crystal	space group	case	method	remark	result
Hg(BF4)Cl	C2/m, #12	-	r2SCAN+rVV10 shifted to the HSE06 gap	-	refractive index nb at 589 nm 1.53; index of refraction at 52° to the a-axis for a wavelength of 589 nm 1.64; principal index of refraction at λ = 589 nm with vibration direction 19° from c 1.74
Sr2Cr3As2O2	I-4m2, #119	-2% biaxial strain parallel to (001)	r2SCAN meta-GGA	-	a-axis length 3.970 Å; c lattice constant 19.07 Å; density ρ 5.667 g/cc; mean nearest-neighbour distance 2.361 Å; shortest center-to-vertex distance in the O coordination polyhedron 1.985 Å; longest O bond length in the first coordination shell 1.985 Å
GeO2-Nb2O5-Bi2O3 glass (molar ratio 85.7:10.3:4)	-	-	r2SCAN+rVV10	a learned potential made the glass	density ρ 3.989 g/cc; Young's modulus 42.581 GPa; mean number of nearest neighbours around a cation 4.371; bond length (mean) 1.824 Å; E_form -1.918 eV per atom
C12H11ClO	Cc, #9	-	r2SCAN+rVV10	-	stiffness matrix element C44 6.3 GPa; stiffness matrix element C55 10.1 GPa; stiffness matrix element C66 6.5 GPa; stiffness matrix element C15 7.8 GPa; stiffness matrix element C25 1.8 GPa; stiffness matrix element C35 -2.3 GPa
orpiment (As2S3)	P21/c	interstitial As	r2SCAN+rVV10 with HSE06 band edges	further charges may be stable; From another starting structure this defect rearranged the whole cell, so a lower form exists, its energies are upper limits, and its levels may be wrong	no. of unpaired e⁻ (charge +3) 0.00; no. of unpaired e⁻ (charge +2) 1; no. of unpaired e⁻ (charge +1) 0.00
YbRhIn4	Pmma, #51	-	r2SCAN meta-GGA	metallic, and in good metals electrons carry most of the heat	Pugh ratio (K/G) 1.94; speed of sound (longitudinal) 3.71 km s⁻¹; shear sound velocity 2.05 km s⁻¹; mean sound velocity vm 2.28 km s⁻¹; Debye temperature TD 240 K; κph,min 0.54 W/m-K
K2ZnSnSeTe3	Cm, #8	-	HISS	-	theoretical energy gap 0.99 eV
ordered Hg0.5Cd0.5Te	Pnma, #62	-	HSE06+D3	-	theoretical energy gap 1.22 eV
Sr2PtAuGa4	Amm2, #38	-	r2SCAN meta-GGA	-	worst-axis ρ0λ 21.8 ×10⁻¹⁶ Ω m²
V3Mn6AlSi2	Immm, #71	-	r2SCAN meta-GGA	-	net spin moment 1.15 μ_B/atom
MgRh5	Cmmm, #65	-	r2SCAN meta-GGA	-	Re εr at 633 nm wavelength -21; Im(ε) at 633 nm 31
PdGe3Te4	Imm2, #44	-	r2SCAN+rVV10	-	volume-normalised absorption cross-section of a small spherical particle in water over 400–700 nm 9.5 μm²/μm³; volume-normalised absorption cross-section of a small spherical particle in water over 700–1350 nm 2.2 μm²/μm³